Formula & Symmetry & Case & Theory & Enthalpy of formation [eV per atom] \\
\hline
Rb2CuGaF6 & #225 & spin polarization neglected & r2SCAN+U & -2.66 \\